Computed values

At the r2SCAN+rVV10 level, Ba4In2Se2S5 (space group P4/mbm) shows a frequency of the highest phonon mode of 367 cm^-1, a highest LO phonon frequency at Γ of 367 cm^-1, a mean phonon frequency of 145 cm^-1, a ΘD from the first moment of the phonon DOS of 278 K, a largest phonon band gap of 89 cm^-1 and an E_ZPE of 27.0 meV per atom.
According to r2SCAN+U, NiMn2O6 (space group P-31m) (remark: may be too low, without LO-TO splitting) has a frequency of the highest phonon mode of 680 cm^-1.
At the r²SCAN level, cesium orthophosphate (space group #62) shows a frequency of the highest phonon mode of 1034 cm^-1, a highest LO phonon frequency at Γ of 1034 cm^-1, a mean phonon frequency of 318 cm^-1, a ΘD from the first moment of the phonon DOS of 609 K, a largest phonon band gap of 339 cm^-1 and an E_ZPE of 59.1 meV per atom.
According to r²SCAN, Na₆PbO₅ (space group #107) has a frequency of the highest phonon mode of 567 cm^-1, a highest LO phonon frequency at Γ of 566 cm^-1, a mean phonon frequency of 257 cm^-1, a ΘD from the first moment of the phonon DOS of 494 K, a largest phonon band gap of 38 cm^-1 and an E_ZPE of 47.9 meV per atom.
At the r²SCAN level, cation-ordered orthorhombic zinc titanium nitride shows a frequency of the highest phonon mode of 821 cm^-1, a highest LO phonon frequency at Γ of 821 cm^-1, a mean phonon frequency of 389 cm^-1, a ΘD from the first moment of the phonon DOS of 746 K, a largest phonon band gap of 63 cm^-1 and an E_ZPE of 72.3 meV per atom.
According to r²SCAN, Ag2Cr2AsS6 (space group C2/m) (remark: has imaginary modes; may be too low, without LO-TO splitting) has a frequency of the highest phonon mode of 390 cm^-1.
According to r2SCAN+U, cobaltous fluoride (space group #225) has a frequency of the highest phonon mode of 475 cm^-1, a mean phonon frequency of 271 cm^-1, a ΘD from the first moment of the phonon DOS of 521 K, a largest phonon band gap of 0 cm^-1, an E_ZPE of 50.5 meV per atom and a specific isochoric heat capacity cv at T = 298 K of 0.660 J/g·K. In the lab, CoF2 (rutile, P42/mnm) shows a Debye temperature of 428.1 K (298 K, from elastic constants, from Hill average sound velocities at room temperature, resonance).
At the r²SCAN level, Dy₃CoGaSe₇ (space group #173) shows a frequency of the highest phonon mode of 278 cm^-1, a highest LO phonon frequency at Γ of 278 cm^-1, a mean phonon frequency of 133 cm^-1, a ΘD from the first moment of the phonon DOS of 256 K, a largest phonon band gap of 37 cm^-1 and an E_ZPE of 24.8 meV per atom.